Computed values

We ran r2SCAN with HSE06 band edges on a C-for-O substitution (CO) in orthorhombic potassium germanyl phosphate (space group Pna2₁) (crystallographic site 4a located at 0.11, 0.81, 0.53) and found that its charge-state transition level (2+/+) referenced to the VBM is 2.01 eV, its charge-state transition level (2+/+) under the CBM is 3.63 eV, its charge-state transition level (−/2−) referenced to the VBM is 4.94 eV and its charge-state transition level (−/2−) under the CBM is 0.70 eV. We ran r2SCAN+rVV10 on tetragonal Sn₄Se₄Br (space group I4/m) and found that its mass per unit volume is 5.59 g/cc, its E_compound − E_competing phases is 58 meV/atom, its E_coh per atom is 3.38 eV atom⁻¹ and its D(E_F) is 0.29 per eV per atom. We ran r2SCAN+rVV10 on rhombohedral calcium carbodiimide (space group R3̄m) and found that its bulk modulus B is 78 GPa. We ran r2SCAN+rVV10 on zinc-blende cadmium(II) telluride (space group F4̄3m) (for T = 300 K) and found that its phonon frequency below which 50% of the heat is carried is 26 cm⁻¹ and its phonon frequency below which 90% of the heat is carried is 56 cm⁻¹. We ran r2SCAN with spin–orbit coupling on orthorhombic MnMg₂SrN₄ (space group Pmn2₁) and found that its Mn orbital moment for magnetization along the b axis is -0.010 μ_B. When cubic W₈Ta₇Mg (space group P4̄3m) (spin-paired calculation) is calculated with r²SCAN, the formation energy per atom is 0.0 eV atom⁻¹. We ran HSE06 on K3Na3VBr8 (space group R-3m) and found that its calculated smallest direct gap is 4.10 eV. We ran r2SCAN+rVV10 on Pmmn CuTe(001) on P-3m1 Mg3Sb2(0001) and found that its minimum interfacial distance is 2.96 Å and its interface dipole is 0.807 eV. We ran r²SCAN on monoclinic tricobalt tetraselenide and found that its fractional change in magnetic moment per fractional change in volume is 0.74 and its modulus of hydrostatic compression is 78.0 GPa. We ran LDA on a sheet of rhombohedral hafnium(IV) selenide (space group R3̄m) (4 ML) and found that its surface ionization potential (IP) is 5.5 eV. We ran r²SCAN on tetragonal Ca₄Sr₈Ba (space group I4/m) and found that its average volume per atom is 53 Å^3/atom. When 58.7In₂O₃–31.7ZnO–9.5WO₃ glass (mol%) is calculated with r2SCAN with HSE06's shift (remark: a learned potential made the glass), the calculated Tauc band gap is 2.392 eV and the index of refraction at 633 nm is 2.147. When tetragonal Zn₂Tl₃Cl₂F₅ (space group I4/mmm) is calculated with r2SCAN+rVV10, the E_hull is 37 meV/atom, the E_coh per atom is 3.47 eV atom⁻¹, the mass per unit volume is 7.14 g/cc and the energy of formation including the spin-orbit interaction is -1.967 eV atom⁻¹. We ran r2SCAN+D3(BJ) on trigonal Sr₂TeI₂ (space group P3̄m1) ((0001) plane strained biaxially by +2%) and found that its calculated minimum direct energy gap is 3.700 eV. When triclinic Cd₈S₂Te₃Se₃ (space group P1) is calculated with optPBE-vdW, the formation energy per atom is -0.6 eV atom⁻¹. When K2InGaO4 (space group I-4) is calculated with r2SCAN shifted to the HSE06 gap, the long-wavelength refractive index is 1.74, the ε_inf is 3.02, the index of refraction at 589 nm is 1.77, the birefringence in the long-wavelength limit is 0.037, the Δn(589 nm) is 0.035 and the Abbe number V_d is 26.